First-principles data

crystal  space group  method  remark  result
Ti3Si  Cmcm  r²SCAN  -  conventional cell volume (Z = 4) 246.8 Å³
Rb2Na3TlI6  C2/m  r2SCAN+rVV10  -  cell volume 938.6 Å³; number of atoms in the cell 24
HfTaZn4  P-6m2  r²SCAN  -  volume of the conventional unit cell 183.8 Å³; number of formula units Z 2
indium monosulfide (InS)  C2/m  HSE06+D3(BJ)  -  unit cell volume 203.5 Å³; number of atoms in the cell 8; volume per atom 25.43 Å³
NiAs-type titanium monotelluride  -  LDA  -  unit cell volume (Z = 2) 80.87 Å³; volume per atom 20.22 Å³
Zr2PtNi  Amm2  GAM  doubtful: it relaxed to a cell whose proportions differ from the given one's by over 8%  cell volume 146.6 Å³; number of formula units Z 2
CaMo6Se2S6  R-3  r²SCAN  -  unit cell volume (hexagonal axes) 870.8 Å³; number of atoms in the cell 45; volume per atom 19.35 Å³
Fe6PtPdNi2  P4mm  MACE-MPA-0 (machine-learned potential)  -  unit cell volume (Z = 1) 126.7 Å³
Nb2Si2BiSb  P4mm  PBEsol  -  unit-cell volume 110.9 Å³; number of atoms in the cell 6
Hf3TaNi4InSn3  P-42m  r²SCAN  -  volume of the conventional unit cell (Z = 1) 220.8 Å³
MgZnCdHgTe4  I-4  HSE06  -  unit-cell volume 531.6 Å³; number of formula units Z 2
Rh2PdSi2  P4/mbm  TM  -  unit cell volume (10 atoms) 132.8 Å³
NaAcCrTcO6  Cm  HSE06  -  volume of the unit cell 468.0 Å³; number of atoms in the cell 40
Zr2FePd3  R-3m  optB88-vdW  -  unit cell volume (hexagonal axes) 304.2 Å³; number of atoms in the cell 18
MgSn8  I4/mmm  N12  -  volume of the conventional unit cell (Z = 2) 457.2 Å³
HfTi2O6  Pbcn  HSE06  -  unit cell volume (Z = 4) 390.6 Å³; volume per atom 10.85 Å³
YbSe  Pm-3m  optB86b-vdW  -  unit cell volume (2 atoms) 44.99 Å³
InTe  R3m  PBE+D4  -  unit-cell volume (hexagonal axes) 426.5 Å³; number of formula units Z 6
WMoCrC3  Amm2  PBEsol  doubtful: it relaxed to a cell whose proportions differ from the given one's by over 8%  conventional cell volume 114.7 Å³; number of atoms in the cell 12; volume per atom 9.559 Å³
antimony telluride (Sb2Te3)  R-3m  PET-OMat-S+D3(BJ) (machine-learned potential)  -  conventional cell volume (hexagonal axes) 479.0 Å³; number of formula units Z 3
LuMo2Ga4  I4/mmm  r²SCAN  -  conventional cell volume 230.3 Å³; number of atoms in the cell 14
K4Hf5O12  P-3m1  HSE06  -  volume of the unit cell 302.0 Å³; number of atoms in the cell 21
SrCa7O8  Fm-3m  r2SCAN+rVV10  -  cell volume V 901.1 Å³; number of formula units Z 4; volume per atom 14.08 Å³
Ga4AlSb4As  I-4m2  r2SCAN+SOC  -  cell volume 554.3 Å³; number of formula units Z 2